Computed values

According to DFT-r2SCAN, monoclinic NaCr2RhO8 (space group C2/m) has a chromium 3d occupation number per atom of 3.9, an occupied Cr 3d band center relative to the valence band maximum of -4.87 eV, a rhodium 4d occupation number per atom of 7.0, an occupied Rh 4d band center relative to the valence band maximum of -2.73 eV, an oxygen 2p occupation number per atom of 4.7 and an occupied O 2p band center relative to the valence band maximum of -3.72 eV.

According to r²SCAN+rVV10, orthorhombic Cs2RhOCl5 (space group Cmcm) has a formation energy relative to the convex hull of 65 meV/atom, a cohesion energy of 3.32 eV per atom and a calculated density of 3.80 g/cm3.